Computed values

compound; symmetry; case; theory; remark; surface formation energy [J m-2]
Ag1 Mg3 Sr4 (110) surface; P4/mmm; 8.6 Å thin film; r2SCAN; -; 0.54
LiNdTi2O6; Pmc21; (111) surface; r2SCAN; -; 1.22
Ag1 S2 Sc1 (10-17) surface; R-3m; -; r2SCAN; perhaps lowered by a distortion; 0.46
Au1 Mg1 Te2 (11-21) surface; P-3m1; -; r2SCAN+rVV10; perhaps lowered by a distortion; 0.24
Ga2 Hg1 (01-12) surface; P-3m1; -; r2SCAN+rVV10; -; 0.62
Au1 Zr8 (001) surface; I4/mmm; 6.3 Å thin film; EAM (force field); -; 1.29
B1 Ca2 F1 N2 (210) surface; Pnma; N-terminated, with F beneath; r2SCAN; -; 0.68
Hg2 Sr3 (110) surface; P4/mbm; terminated by a half layer of Sr, with Sr beneath; r2SCAN; -; 0.53
Ba17 Cd1 Cr12 S36 (2-10) surface; P1; -; r2SCAN; -; 0.58
Al2 Hf3 Nb2 Zr1 (001) surface; Pm; -; r2SCAN; -; 1.94
HfNiAl; P-62m; (11-21) surface, no spin; r2SCAN; -; 2.09
Na5MnO4; Pmn21; (110) surface, ending in Na over Na and O; r2SCAN+U; -; 0.85
Os2Sn3; P-4c2; (111) surface; r2SCAN; may be polar; 1.53
Nb2 O6 Sn1 (001) surface; C2/c; 5.6 Å thin film; PBEsol; doubtful: the cells may differ in a second way, such as a distortion that only some of them made, so their differences needn't come from the stated change; 0.44
Be2 C3 W2 (0001) surface; P63/mmc; -; r2SCAN; -; 1.45
Hf1 O2 (211) surface; Pa-3; -; r2SCAN; perhaps lowered by a distortion; 1.34
Pd2 Pr1 Si2 (103) surface; I4/mmm; Pd-terminated, with Si beneath; r2SCAN; -; 1.27
Rh1 Y3 (100) surface; Pnma; terminated by 2 Y, with Rh beneath; r2SCAN; -; 1.20
Co4 N1 (110) surface; Pm-3m; terminated by a half layer of Co2N, with 2 Co beneath; r2SCAN; -; 2.06
Al1 Co1 Ti1 (010) surface; Cmcm; 10.4 Å thin film; EAM (force field); -; 1.21
Zn4B6O13; I-43m; (111) surface; PBEsol; may be polar; 1.28
spinel MgAl2S4 (110) surface; -; -; r2SCAN; may be polar; 0.79
Bi2 In2 Sn5 (311) surface; C2/m; -; r2SCAN+rVV10; -; 0.27
Be1 Hg2 Te3 (110) surface; Cmc21; -; r2SCAN+rVV10; -; 0.30